Simulation summary

Os<sub>7</sub>V<sub>2</sub>C (P-3m1) by r2SCAN meta-GGA → cell volume V 258.6 Å³, number of formula units Z 2
V<sub>2</sub>P<sub>2</sub>O<sub>7</sub> (C2/m) by r2SCAN+U → cell volume V (Z = 2) 246.8 Å³
α-Fe<sub>2</sub>SiO<sub>4</sub> by vdW-DF3-opt2 → cell volume V (28 atoms) 296.8 Å³
MoRe3 (I4/mmm) by MACE-MPA-0 (machine-learned potential) → cell volume V (Z = 2) 123.5 Å³
HfNiO<sub>3</sub> (R-3) by CHGNet 0.3.0 (machine-learned potential) → cell volume V (hexagonal axes, Z = 6) 345.5 Å³
RbIF<sub>2</sub> (P6<sub>3</sub>/mmc) by DFT-LDA → cell volume V 207.6 Å³, number of formula units Z 2
L12 Tl<sub>3</sub>Y by WC → cell volume V 102.1 Å³, number of atoms in the cell 4, volume per atom 25.52 Å³
AlRh<sub>3</sub>Pt (Imm2) by vdW-DF-cx → cell volume V (Z = 2) 139.2 Å³
Tl<sub>2</sub>MgSiTeSe<sub>3</sub> (Cm) by r2SCAN meta-GGA → cell volume V (Z = 2) 459.7 Å³
FeBiLaNaO<sub>6</sub> (P2<sub>1</sub>) by r2SCAN+U → cell volume V (Z = 2) 256.4 Å³
Fe2NiGa (F-43m) by r2SCAN+rVV10 → cell volume V 185.3 Å³, number of formula units Z 4
ScTh<sub>2</sub>B<sub>6</sub>C<sub>3</sub> (P6/mmm) by r2SCAN meta-GGA → cell volume V (12 atoms) 136.3 Å³
WCo<sub>2</sub>Si<sub>3</sub> (P-4m2) by HSE06 hybrid DFT → cell volume V (Z = 1) 79.38 Å³
GaAs (P4<sub>2</sub>/mnm) by SCAN+rVV10 → cell volume V (8 atoms) 190.2 Å³, volume per atom 23.77 Å³
ZnHg<sub>2</sub>BaTe<sub>4</sub> (I-42m) by r2SCAN+rVV10 → cell volume V 518.2 Å³, number of atoms in the cell 16
CdAu<sub>2</sub>MgBa (C2) by r2SCAN meta-GGA → cell volume V 764.2 Å³, number of atoms in the cell 30
Ir<sub>3</sub>Cr (P6<sub>3</sub>/mmc) by r2SCAN meta-GGA → cell volume V (Z = 4) 220.0 Å³
GeAsF<sub>7</sub> (R3m) by r2SCAN+rVV10 → cell volume V (hexagonal axes) 445.0 Å³, number of formula units Z 3
Zn<sub>2</sub>Ca<sub>5</sub>N (Pnma) by r2SCAN meta-GGA → cell volume V 837.8 Å³, number of formula units Z 4, volume per atom 26.18 Å³
PdGaCu<sub>2</sub>Zr<sub>8</sub> (P422) by DFT (PBEsol) → cell volume V 228.3 Å³, number of atoms in the cell 12
Ag2Al6AsP3S4 (Pmc21) by r2SCAN meta-GGA → cell volume V (32 atoms) 679.7 Å³, volume per atom 21.24 Å³
NbB<sub>4</sub> (Immm) by HISS → cell volume V 89.30 Å³, number of atoms in the cell 10
Ta<sub>3</sub>TiCoO<sub>10</sub> (P4<sub>2</sub>nm) by r2SCAN meta-GGA → cell volume V 340.2 Å³, number of formula units Z 2
RhRuZr<sub>4</sub> (P4/mmm) by DFT (PBEsol) → cell volume V (Z = 1) 111.3 Å³
Sc2ZrN2 (Immm) by TM → cell volume V 141.7 Å³, number of formula units Z 2, volume per atom 14.17 Å³
NiAg<sub>2</sub>Rb<sub>3</sub>F<sub>9</sub> (P-3m1) by r2SCAN+U → cell volume V (15 atoms) 231.6 Å³
α-TiBr<sub>3</sub> by rVV10 → cell volume V (hexagonal axes, Z = 6) 655.3 Å³
RbAl(NH2)4 (P4/n) by r2SCAN+rVV10 → cell volume V 266.3 Å³, number of formula units Z 2
Au5SiP (P4/mmm) by DFT (PBEsol) → cell volume V 120.9 Å³, number of atoms in the cell 7, volume per atom 17.27 Å³
ZnCd<sub>2</sub>MgTe<sub>4</sub> (R3m) by DFT (PBEsol) → cell volume V (hexagonal axes, 24 atoms) 777.0 Å³
PtSn<sub>2</sub>S<sub>4</sub>Se<sub>2</sub> (P3m1) by DFT-LDA → cell volume V (9 atoms) 188.7 Å³
Be<sub>3</sub>Pd (Pm-3m) by r2SCAN meta-GGA → cell volume V (Z = 1) 39.68 Å³, volume per atom 9.920 Å³